DFT results

| compound | symmetry | case | method | remark | result | expt. |
|---|---|---|---|---|---|---|
| Pt2Cu3Zn | Cmmm, #65 | - | DFT-r2SCAN | - | EFG Vzz (Zn) 5.94 ×10²¹ V/m²; electric field gradient asymmetry η at the zinc nucleus 0.21; Zn quadrupolar coupling constant CQ (absolute value) 17.5 MHz; highest pure quadrupole resonance frequency of zinc 5.22 MHz | - |
| BaCuAlSi2 | I-4m2, #119 | +1.6% [001] uniaxial strain, lateral dimensions fixed | SG4 | - | near-Fermi-level density of states (DOS, window half-width ≈ 0.2 eV) 0.263 states/eV per atom; E(ε) − E(0) 2.032 meV per atom; uniaxial stress (tension positive) 2.079 GPa | - |
| Cs2Hg3I8 | Cm, #8 | - | r2SCAN+rVV10 | - | E_form -0.80 eV atom⁻¹ | - |
| K4OBrCl | Cmcm, #63 | - | r2SCAN+rVV10 | - | hole effective mass along a 1.2 mₑ; hole mass parallel to the c-axis 1.2 mₑ | - |
| RuBe2 | P6_3/mmc, #194 | - | DFT-r2SCAN | - | upper limit of the phonon spectrum 798 1/cm; ⟨ωph⟩ 401 1/cm; ΘD from the first moment of the phonon DOS 770 K; widest phononic band gap 140 1/cm; phonon zero-point energy EZP 74.7 meV per atom; heat capacity per unit mass at constant volume and 298 K 0.454 J/(g K) | - |
| Sr2GdIrO6 | P2_1/c, #14 | - | DFT-r2SCAN | - | mean net atomic charge of Sr from Bader analysis 1.62 e; mean net atomic charge of Gd from Bader analysis 2.08 e; mean net atomic charge of Ir from Bader analysis 2.05 e; mean net atomic charge of O from Bader analysis -1.23 e | - |
| La2Mg2Co | P4/mmm, #123 | - | DFT-r2SCAN | - | Co quadrupolar coupling constant CQ (absolute value) 122 MHz; highest pure quadrupole resonance frequency of cobalt 26.2 MHz | - |
| ordered Mg0.2Cd0.8Te | I-4m2, #119 | - | r2SCAN+rVV10 and r2SCAN | - | main Raman peak position 59 1/cm; percentage contribution of the strongest mode to the total integrated Raman intensity 24; absolute Raman scattering efficiency of the strongest line 74 ×10⁻⁹ per cm per sr; total Raman scattering efficiency 310 ×10⁻⁹ per cm per sr; isotropic average of the electronic dielectric tensor 6.86 | - |
| Ti5Nb2Mo5 | C2/m, #12 | (201) facet | DFT-r2SCAN | - | surface formation energy 2.52 J m⁻² | - |
| RaTe2O6 | Cmcm, #63 | - | DFT-r2SCAN | - | formation energy relative to the convex hull 0.0 meV per atom; cohesive energy per atom 4.23 eV atom⁻¹; calculated density 7.01 g cm⁻³; formation energy per atom including spin-orbit coupling -1.653 eV atom⁻¹ | - |
| NdRh2Ge2 | I4/mmm, #139 | (100) facet, 4.1 Å thin film | DFT-r2SCAN | - | net magnetic moment μ 0.74 μB per atom | - |
| C24H24B2O6 | P-1, #2 | - | r2SCAN+rVV10 | - | effective electron mass along a direction 12° from [010] 2.1 mₑ; me* (12° from a*) 8.8 mₑ | - |
| Tl3At2Br | Immm, #71 | - | r2SCAN+rVV10 shifted to the HSE06 gap | - | na(589 nm) 2.77; nb(589 nm) 2.81; nc(589 nm) 2.77 | - |
| amorphous 45.6B2O3–30.4MgO–14.4Al2O3–9.6SiO2 (mol%) | - | - | r2SCAN+rVV10 | a learned potential made the glass | mean Born charge of Al 2.76 e; mean Born charge of B 2.15 e; mean Born charge of Mg 2.05 e; mean Born charge of O -1.60 e; mean Born charge of Si 3.15 e | - |
| SrLa2O4 | Fd-3m, #227 | Cr incorporated on the La sublattice (Cr_La), at the chemical potential limit most favorable to the defect | r2SCAN with HSE06 band edges | - | formation energy (charge +3, Fermi level at VBM) -2.68 eV; formation energy (charge +2, Fermi level at VBM) -1.80 eV; formation energy (charge 0, Fermi level at VBM) 2.24 eV; formation energy (charge -1, Fermi level at VBM) 6.16 eV; formation energy (charge -2, Fermi level at VBM) 11.38 eV | - |
| Hf2LiGa | Fm-3m, #225 | - | DFT-r2SCAN | - | average volume per atom 17.7 Å³/atom | - |
| Si (100)/Cr interface | - | - | r2SCAN with HSE06 band edges | - | electron Schottky barrier 0.49 eV; hole Schottky barrier 0.63 eV | Cr on Si: Schottky barrier for electrons 0.6 eV (300 K, n-type, highest reported value), Schottky barrier for holes 0.5 eV (300 K) |
| perovskite potassium trifluoronickelate | - | - | r2SCAN+U | - | average volume per atom 12.9 Å³/atom | - |
| MnTa4S8 | P6_3/mmc, #194 | (0001) facet, terminated by 4 S, with 4 Ta beneath | DFT-r2SCAN | - | vacuum work function 5.97 eV | - |
| BaTe2F10 | C2/c, #15 | - | r2SCAN+rVV10 shifted to the HSE06 gap | - | long-wavelength limit of the optical refractive index n∞ 1.64; high-frequency dielectric constant ε∞ 2.69; real refractive index (589 nm) 1.66; long-wavelength Δn 0.080; double refraction for 589 nm light 0.086; V-number 49 | - |
| Ti4ZnC2Bi | P-6m2, #187 | - | DFT-r2SCAN | - | EFG Vzz (Zn) -10.2 ×10²¹ V/m²; electric field gradient asymmetry η at the zinc nucleus 0.00; Zn quadrupolar coupling constant CQ (absolute value) 30.0 MHz; highest pure quadrupole resonance frequency of zinc 9.00 MHz; EFG Vzz (C) 0.21 ×10²¹ V/m²; electric field gradient asymmetry η at the carbon nucleus 0.00 | - |
| PbFeNpO6 | P-31c | - | r2SCAN+U | - | E_form -2.12 eV atom⁻¹ | - |
| M'-lutetium orthotantalate | P2/c, #13 | - | r2SCAN+U | - | B0 135 GPa | - |
| CsTlBeBr4 | P2_1/m, #11 | - | DFT-HSE06 | - | computed minimum direct band gap 4.50 eV; computed SOC-corrected band gap 4.10 eV; computed min. direct gap (incl. SOC) 4.14 eV | - |